DFT results

Calculations on MoNiP2 (space group Pnma) with r2SCAN yield a mean Bader atomic volume of molybdenum of 12.9 Å³, a mean Bader atomic volume of nickel of 10.1 Å³ and a mean Bader atomic volume of phosphorus of 14.6 Å³.
With r2SCAN, we obtain for KTlOs2O8 (space group C2/m) a mean Bader atomic volume of potassium of 20.0 Å³, a mean Bader atomic volume of thallium of 31.4 Å³, a mean Bader atomic volume of osmium of 13.7 Å³ and a mean Bader atomic volume of oxygen of 18.9 Å³.
Calculations on Pd7Bi2 (space group P42/mnm) with r2SCAN yield a mean Bader atomic volume of palladium of 16.5 Å³ and a mean Bader atomic volume of bismuth of 18.8 Å³.
Calculations on SnSbO4 (space group Cmmm) with r2SCAN yield a mean Bader atomic volume of tin of 10.5 Å³, a mean Bader atomic volume of antimony of 11.9 Å³ and a mean Bader atomic volume of oxygen of 13.5 Å³.
Calculations on CaPt2In7 (space group I4/mmm) with r2SCAN yield a mean Bader atomic volume of calcium of 14.6 Å³, a mean Bader atomic volume of platinum of 25.5 Å³ and a mean Bader atomic volume of indium of 24.5 Å³.
With r2SCAN, we obtain for NbFe4Pt5 (space group P4/mmm) a mean Bader atomic volume of niobium of 12.7 Å³, a mean Bader atomic volume of iron of 10.2 Å³ and a mean Bader atomic volume of platinum of 18.1 Å³.
With r2SCAN, we obtain for Ti4Ir2In5 (space group P2/m) a mean Bader atomic volume of titanium of 11.3 Å³, a mean Bader atomic volume of iridium of 22.2 Å³ and a mean Bader atomic volume of indium of 23.5 Å³.
Calculations on Sr2MnSbO6 (space group I4/m) with r2SCAN+U yield a mean Bader atomic volume of strontium of 15.7 Å³, a mean Bader atomic volume of manganese of 7.8 Å³, a mean Bader atomic volume of antimony of 8.6 Å³ and a mean Bader atomic volume of oxygen of 12.8 Å³.
Calculations on ZnNpF6·3H2O (space group C2/c) with r2SCAN+U yield a mean Bader atomic volume of zinc of 8.6 Å³, a mean Bader atomic volume of neptunium of 14.7 Å³, a mean Bader atomic volume of oxygen of 16.7 Å³, a mean Bader atomic volume of hydrogen of 1.8 Å³ and a mean Bader atomic volume of fluorine of 13.5 Å³.
With r2SCAN, we obtain for GeO2 (space group C2221) a mean Bader atomic volume of germanium of 7.8 Å³ and a mean Bader atomic volume of oxygen of 18.9 Å³.
Calculations on Cs2NaCoF6 (space group C2/m) with r2SCAN+U yield a mean Bader atomic volume of cesium of 32.5 Å³, a mean Bader atomic volume of sodium of 8.0 Å³, a mean Bader atomic volume of cobalt of 7.2 Å³ and a mean Bader atomic volume of fluorine of 14.9 Å³.
With r2SCAN, we obtain for Mn2Al5 (space group P6_3/mmc) a mean Bader atomic volume of manganese of 21.9 Å³ and a mean Bader atomic volume of aluminum of 11.7 Å³.
Calculations on Sc8Ru2Pt (space group Imm2) with r2SCAN yield a mean Bader atomic volume of scandium of 13.1 Å³, a mean Bader atomic volume of ruthenium of 39.4 Å³ and a mean Bader atomic volume of platinum of 38.8 Å³.
Calculations on LaNi2B2 (space group C2/c) with r2SCAN yield a mean Bader atomic volume of lanthanum of 19.8 Å³, a mean Bader atomic volume of nickel of 12.9 Å³ and a mean Bader atomic volume of boron of 10.0 Å³.
With r2SCAN, we obtain for Rh2AlSi (space group Cmcm) a mean Bader atomic volume of rhodium of 18.8 Å³, a mean Bader atomic volume of aluminum of 5.9 Å³ and a mean Bader atomic volume of silicon of 10.3 Å³.
Calculations on AgMg5Se6 (space group C2/m) with r2SCAN yield a mean Bader atomic volume of silver of 18.0 Å³, a mean Bader atomic volume of magnesium of 6.1 Å³ and a mean Bader atomic volume of selenium of 33.4 Å³.
With r2SCAN, we obtain for Fe4CoB2P (space group I4/mcm) a mean Bader atomic volume of iron of 9.5 Å³, a mean Bader atomic volume of cobalt of 9.0 Å³, a mean Bader atomic volume of boron of 7.7 Å³ and a mean Bader atomic volume of phosphorus of 13.4 Å³.
With r2SCAN+rVV10, we obtain for K2Zr7Cl18 (space group P-1) a mean Bader atomic volume of potassium of 23.0 Å³, a mean Bader atomic volume of zirconium of 15.2 Å³ and a mean Bader atomic volume of chlorine of 28.2 Å³.
With r2SCAN+rVV10, we obtain for TaS4I (space group C2/c) a mean Bader atomic volume of tantalum of 12.0 Å³, a mean Bader atomic volume of sulfur of 25.1 Å³ and a mean Bader atomic volume of iodine of 41.6 Å³.
With r2SCAN, we obtain for TmTi2Ga4 (space group I4/mmm) a mean Bader atomic volume of thulium of 16.1 Å³, a mean Bader atomic volume of titanium of 12.2 Å³ and a mean Bader atomic volume of gallium of 20.3 Å³.
Calculations on TaRh4Zn3 (space group P4/mmm) with r2SCAN yield a mean Bader atomic volume of tantalum of 12.2 Å³, a mean Bader atomic volume of rhodium of 16.6 Å³ and a mean Bader atomic volume of zinc of 10.8 Å³.
Calculations on NbRuPd (space group C2/m) with r2SCAN yield a mean Bader atomic volume of niobium of 12.9 Å³, a mean Bader atomic volume of ruthenium of 17.2 Å³ and a mean Bader atomic volume of palladium of 16.1 Å³.
Calculations on CaAuGa (space group Pnma) with r2SCAN yield a mean Bader atomic volume of calcium of 13.8 Å³, a mean Bader atomic volume of gold of 30.2 Å³ and a mean Bader atomic volume of gallium of 19.6 Å³.
Calculations on La6Pd2Ga (space group Immm) with r2SCAN yield a mean Bader atomic volume of lanthanum of 29.8 Å³, a mean Bader atomic volume of palladium of 29.2 Å³ and a mean Bader atomic volume of gallium of 36.2 Å³.
Calculations on Cs2NaAlSb2 (space group Ibam) with r2SCAN+rVV10 yield a mean Bader atomic volume of cesium of 42.2 Å³, a mean Bader atomic volume of sodium of 10.6 Å³, a mean Bader atomic volume of aluminum of 11.5 Å³ and a mean Bader atomic volume of antimony of 55.7 Å³.
With r2SCAN, we obtain for NaCe3GeS7 (space group P6_3) a mean Bader atomic volume of sodium of 7.7 Å³, a mean Bader atomic volume of cerium of 20.2 Å³, a mean Bader atomic volume of germanium of 12.0 Å³ and a mean Bader atomic volume of sulfur of 27.4 Å³.
Calculations on VMnRu (space group I4mm) with r2SCAN yield a mean Bader atomic volume of vanadium of 10.3 Å³, a mean Bader atomic volume of manganese of 12.5 Å³ and a mean Bader atomic volume of ruthenium of 18.1 Å³.
Calculations on SrMg2GaGe (space group I4mm) with r2SCAN yield a mean Bader atomic volume of strontium of 20.6 Å³, a mean Bader atomic volume of magnesium of 8.2 Å³, a mean Bader atomic volume of gallium of 39.7 Å³ and a mean Bader atomic volume of germanium of 41.0 Å³.
Calculations on Sr3RhSb3 (space group C2/m) with r2SCAN+rVV10 yield a mean Bader atomic volume of strontium of 20.8 Å³, a mean Bader atomic volume of rhodium of 25.7 Å³ and a mean Bader atomic volume of antimony of 41.2 Å³.
Calculations on NaNiF4 (space group P2_1/c) with r2SCAN+U yield a mean Bader atomic volume of sodium of 8.2 Å³, a mean Bader atomic volume of nickel of 7.2 Å³ and a mean Bader atomic volume of fluorine of 14.0 Å³.
With r2SCAN, we obtain for SrNi2SnSb (space group P4/nmm) a mean Bader atomic volume of strontium of 18.3 Å³, a mean Bader atomic volume of nickel of 16.7 Å³, a mean Bader atomic volume of tin of 23.7 Å³ and a mean Bader atomic volume of antimony of 26.9 Å³.
Calculations on TlCdVF6 (space group Imma) with r2SCAN+U yield a mean Bader atomic volume of thallium of 30.6 Å³, a mean Bader atomic volume of cadmium of 14.4 Å³, a mean Bader atomic volume of vanadium of 7.8 Å³ and a mean Bader atomic volume of fluorine of 14.3 Å³.